Simulation summary

Ruddlesden–Popper Li2SrNb2O7 (I4/mmm) was studied in r²SCAN shifted to the HSE06 gap, where its refractive index perpendicular to the c axis at 589 nm equals 2.17 and its real part of the refractive index for E ∥ c at 589 nm equals 2.18.